{"compound": "B7NAs6", "space_group": "I-4m2", "method": "HSE06", "cell volume [Å³]": 346.5, "number of formula units Z": 2}
{"compound": "orthorhombic HfTaCoNi", "space_group": "Amm2", "method": "HSE06", "unit-cell volume (8 atoms) [Å³]": 119.4, "volume per atom [Å³]": 14.92}
{"compound": "Pd5TlAs", "space_group": "P4/mmm", "method": "r²SCAN", "unit cell volume (7 atoms) [Å³]": 115.6}
{"compound": "PtPdAu2", "space_group": "P2/m", "method": "PBE", "volume of the conventional unit cell (Z = 3) [Å³]": 200.7}
{"compound": "Y3Zn2Ga", "space_group": "P-3m1", "method": "PBEsol", "conventional cell volume (Z = 1) [Å³]": 131.4}
{"compound": "Hf2ZrSi3N8", "space_group": "P1", "method": "PBEsol", "unit cell volume [Å³]": 161.4, "number of formula units Z": 1}
{"compound": "InAlBAs3", "space_group": "Pm", "method": "PBEsol", "volume of the conventional unit cell [Å³]": 252.8, "number of atoms in the cell": 12, "volume per atom [Å³]": 21.06}
{"compound": "monoclinic MgSnP₂O₈", "space_group": "C2/m", "method": "MACE-MPA-0 (machine-learned potential)", "volume of the unit cell (24 atoms) [Å³]": 287.3}
{"compound": "Cs2Fe2O(AsO4)2", "space_group": "P-3m1", "method": "r2SCAN+U", "volume of the unit cell [Å³]": 247.0, "number of atoms in the cell": 15, "volume per atom [Å³]": 16.47}
{"compound": "MoCo2Cu", "space_group": "I4/mmm", "method": "r²SCAN", "volume of the unit cell [Å³]": 92.96, "number of atoms in the cell": 8}
{"compound": "monoclinic Sb₆Se₂Te₇", "space_group": "C2/m", "method": "r2SCAN+D3(BJ)", "unit cell volume (Z = 2) [Å³]": 946.9}
{"compound": "rhombohedral Zn₃In", "space_group": "R-3m", "method": "PET-OMat-S (machine-learned potential)", "cell volume (hexagonal axes, 12 atoms) [Å³]": 222.1, "volume per atom [Å³]": 18.51}
{"compound": "monoclinic RuPt₂PdSi₄", "space_group": "Pm", "method": "PBEsol", "cell volume V [Å³]": 115.6, "number of formula units Z": 1}
{"compound": "orthorhombic Hg₂STe", "space_group": "Pmc2₁", "method": "AM05", "volume of the unit cell [Å³]": 242.3, "number of atoms in the cell": 8}
{"compound": "Bi3SbSTe5", "space_group": "R3m", "method": "r2SCAN+D3(BJ)", "cell volume V (hexagonal axes) [Å³]": 981.9, "number of atoms in the cell": 30}
{"compound": "rhombohedral SnZn₄SeTe₄", "space_group": "R3m", "method": "rev-vdW-DF2", "unit-cell volume (hexagonal axes, Z = 3) [Å³]": 726.5}
{"compound": "rhombohedral CdSc₂S₄", "space_group": "R-3m", "method": "r2SCAN+D3(BJ)", "cell volume V (hexagonal axes) [Å³]": 440.0, "number of atoms in the cell": 21}
{"compound": "La6MgInC2", "space_group": "P4/mmm", "method": "AM05", "cell volume V (10 atoms) [Å³]": 284.0, "volume per atom [Å³]": 28.40}
{"compound": "monoclinic Na₂CoFeF₆", "space_group": "C2/m", "method": "PET-OMat-S (machine-learned potential)", "cell volume [Å³]": 243.5, "number of formula units Z": 2}
{"compound": "monoclinic La₃GaP₄", "space_group": "P2₁/m", "method": "r2SCAN+rVV10", "unit cell volume [Å³]": 389.1, "number of atoms in the cell": 16}
{"compound": "monoclinic Ba₁₆ZrSn₇O₃₂", "space_group": "C2/m", "method": "r2SCANh", "cell volume V (Z = 2) [Å³]": 1833}
{"compound": "tetragonal HfTiSi₂O₈", "space_group": "I-4m2", "method": "PBE", "cell volume V (24 atoms) [Å³]": 251.3}
{"compound": "Ni4CuAl5", "space_group": "P-6m2", "method": "MACE-MPA-0 (machine-learned potential)", "unit cell volume [Å³]": 126.2, "number of formula units Z": 1, "volume per atom [Å³]": 12.62}
{"compound": "Sc4PSb3", "space_group": "Cmmm", "method": "r²SCAN", "unit cell volume [Å³]": 380.4, "number of formula units Z": 2, "volume per atom [Å³]": 23.78}